First-principles data

crystal & method & remark & result \\
\hline
4H-SiC with an a-Sc$_{0.8}$Mg$_{0.2}$O$_{1.4}$ overlayer & r2SCAN with hybrid band edges & a learned potential made the glass & valence band offset (barrier for holes) 2.186 eV \\
crystalline OsW on amorphous ZrO2 with 4.5 O/nm² between them & r2SCAN with HSE06 band edges & a learned potential made the glass; doubtful & hole Schottky barrier 3.429 eV \\
GaN with an a-B$_{0.5}$Hf$_{0.5}$O$_{1.07}$N$_{0.46}$ overlayer & r2SCAN with hybrid band edges & a learned potential made the glass & valence band offset (barrier for holes) 0.238 eV \\
monolayer BiOBr on Sb(0001) & r2SCAN+rVV10 with HSE06 band edges & this method failed a lab check: a barrier's change between two contacts, against spectra & hole Schottky barrier 3.249 eV \\